DFT results

NbVNi12In2 (space group I4/mmm, No. 139) by r²SCAN -> unit cell dimension a 5.154 Å, unit cell dimension c 14.49 Å, mass per unit volume 9.301 g cm⁻³, nearest-neighbor distance averaged over all atoms 2.501 Å